Calculated properties

ScTiAu2 (Pmma, #51) by PBEsol (remark: doubtful) → magnetic moment 0.43 μB/formula unit
Li4IrH3 (P-3m1, #164) by r2SCAN → magnetic moment 0.1 μB/formula unit
SbBr3Cl4 (C2/m, #12) by optB86b-vdW → magnetic moment 0.00 μB/formula unit
TaFeRuAl (F-43m, #216) by r2SCAN → magnetic moment 0.00 μB/formula unit
Nb2FeCo2 (Immm, #71) by r2SCAN (remark: another spin order may be lower) → magnetic moment 3.12 μB/formula unit
ScBe4C2N (R3m, #160) by r2SCAN → magnetic moment 0.00 μB/formula unit
Na2NiGa6Al20O41 (C2/m, #12) by r2SCAN → magnetic moment 0.00 μB/formula unit
Mn3CoC (Pm-3m, #221) by r2SCAN → magnetic moment 11.20 μB/formula unit
ScRhO3 (R3c) by HSE06 → magnetic moment 0.00 μB/formula unit
Li3ReH6 (Fm-3m) by PBEsol (remark: another spin order may be lower) → magnetic moment 2.0 μB/formula unit
Pa4Sb3 (I-43d, #220) by r2SCAN (remark: the magnetic order is undecided) → magnetic moment 0.00 μB/formula unit
Rb3VF7 (P4/mbm, #127) by r2SCAN (remark: another spin order may be lower) → magnetic moment 1.00 μB/formula unit